Calculated properties

Within DFT (PBEsol), C15 ScAl2 is found to have a ρ_ph(300 K) along the most conductive axis of 18.88 micro-ohm cm, a ρ_max/ρ_min over crystal directions of 1.00, a phonon-limited electrical resistivity at 77 K from the Ziman formula of 1.84 micro-ohm cm, a phonon-limited TCR at 300 K of 0.39 % per K, a τ_Drude(300 K) of 16.5 fs and a ħω_p (PBEsol) of 3.97 eV.

Within DFT (PBEsol), Pd3CdPb2 (space group P6/mmm) is found to have a ρ_ph(300 K) along the most conductive axis of 12.75 micro-ohm cm, a ρ_max/ρ_min over crystal directions of 5.11 and a resistivity of a square wire of width 8 nm at 300 K of 18.5 micro-ohm cm.